Fe₂HfSe₄ (P1̄, #2) / r2SCAN+rVV10 / maximum local moment m_max 3.21 μB / saturation magnetization 0.01 T / min(E_non-FM) − EFM -281 meV per magnetic atom
FeCo3 (P4/mmm) / r²SCAN / maximum local moment m_max 3.01 μB / saturation magnetization 2.25 T / magnitude of the spin polarisation P at the Fermi energy 64 % / min(E_non-FM) − EFM 196 meV per magnetic atom
Al6IrO12 (R-3) / r²SCAN / maximum local moment m_max 1.07 μB / saturation magnetization 0.00 T / min(E_non-FM) − EFM -26 meV per magnetic atom
VSb₂ (I4/mcm, #140) / r²SCAN / maximum local moment m_max 2.14 μB / saturation magnetization 0.00 T / magnitude of the spin polarisation P at the Fermi energy 0.00 % / min(E_non-FM) − EFM -68 meV per magnetic atom
MnPo (F-43m) / r2SCAN+rVV10 / maximum local moment m_max 4.40 μB / saturation magnetization 0.00 T / min(E_non-FM) − EFM -80 meV per magnetic atom
SnNbO₃ (Fd3̄m, #227) / r2SCAN+rVV10 / maximum local moment m_max 0.06 μB / saturation magnetization 0.02 T / magnitude of the spin polarisation P at the Fermi energy 54 %
DyNiPtO₄ (C2, #5) / r2SCAN+U (remark: 4f moments left out) / maximum local moment m_max 0.66 μB / saturation magnetization 0.00 T
CoGa₂VTe₆ (P6₃/mmc, #194) / r2SCAN+rVV10 (remark: the magnetic order is undecided) / maximum local moment m_max 1.84 μB / saturation magnetization 0.00 T / magnitude of the spin polarisation P at the Fermi energy 0.00 % / min(E_non-FM) − EFM 0.0 meV per magnetic atom
TaMnB₂ (Pnma, #62) / r²SCAN / maximum local moment m_max 1.55 μB / saturation magnetization 0.00 T / magnitude of the spin polarisation P at the Fermi energy 0.00 % / min(E_non-FM) − EFM -47 meV per magnetic atom
CrZr₂O₆ (P1̄, #2) / r2SCAN+U / maximum local moment m_max 1.85 μB / saturation magnetization 0.24 T / min(E_non-FM) − EFM 1 meV per magnetic atom
GeW₂O₆ (P2₁/c, #14) / r2SCAN+U / maximum local moment m_max 0.94 μB / saturation magnetization 0.00 T / min(E_non-FM) − EFM -7 meV per magnetic atom
TaFe2As3 (Pmc21) / r2SCAN+rVV10 / maximum local moment m_max 2.47 μB / saturation magnetization 0.00 T / magnitude of the spin polarisation P at the Fermi energy 0.00 % / min(E_non-FM) − EFM -107.8 meV per magnetic atom
Pb₁₅Zr₁₆NbO₄₈ (P1, #1) / r²SCAN (remark: the magnetic order is undecided) / maximum local moment m_max 1.26 μB / saturation magnetization 0.03 T / min(E_non-FM) − EFM 0.0 meV per magnetic atom
YZrCo₆B₄ (P6/mmm, #191) / r²SCAN (remark: the magnetic order is undecided) / maximum local moment m_max 0.63 μB / saturation magnetization 0.06 T / magnitude of the spin polarisation P at the Fermi energy 3 % / min(E_non-FM) − EFM -5 meV per magnetic atom
perovskite ScVO₃ / r2SCAN+U+rVV10 / maximum local moment m_max 1.50 μB / saturation magnetization 0.00 T / min(E_non-FM) − EFM -1 meV per magnetic atom
Co₂Be (I4/mmm, #139) / r²SCAN / maximum local moment m_max 1.97 μB / saturation magnetization 0.00 T / magnitude of the spin polarisation P at the Fermi energy 0.00 % / min(E_non-FM) − EFM -6 meV per magnetic atom
W₃O₅ (P3̄m1, #164) / r²SCAN / maximum local moment m_max 0.25 μB / saturation magnetization 0.00 T
KNi₂CoO₆ (P1, #1) / r2SCAN+U / maximum local moment m_max 0.99 μB / saturation magnetization 0.00 T / min(E_non-FM) − EFM -16 meV per magnetic atom
LiMnVO₄ (Pnma, #62) / r2SCAN+U+rVV10 / maximum local moment m_max 4.14 μB / saturation magnetization 0.00 T / min(E_non-FM) − EFM -26.6 meV per magnetic atom
Mn3Co3Ga2 (P-4m2) / r²SCAN / maximum local moment m_max 3.40 μB / saturation magnetization 0.73 T / magnitude of the spin polarisation P at the Fermi energy 74 % / min(E_non-FM) − EFM -97 meV per magnetic atom
Y2Ge (P-62m) / r2SCAN+rVV10 / maximum local moment m_max 0.48 μB / saturation magnetization 0.30 T / magnitude of the spin polarisation P at the Fermi energy 74 % / min(E_non-FM) − EFM 35 meV per magnetic atom
Os₂Be₂Al (P4/mbm, #127) / r²SCAN / maximum local moment m_max 0.33 μB / saturation magnetization 0.00 T / magnitude of the spin polarisation P at the Fermi energy 0.00 % / min(E_non-FM) − EFM -11 meV per magnetic atom
Sr₁₆PdCr₇W₈O₄₈ (P1̄, #2) / r2SCAN+U / maximum local moment m_max 2.39 μB / saturation magnetization 0.17 T / min(E_non-FM) − EFM -85 meV per magnetic atom
NaCo₂In₉ (P6/mmm, #191) / r2SCAN+rVV10 (remark: the magnetic order is undecided) / maximum local moment m_max 0.49 μB / saturation magnetization 0.00 T / magnitude of the spin polarisation P at the Fermi energy 0.00 % / min(E_non-FM) − EFM -1 meV per magnetic atom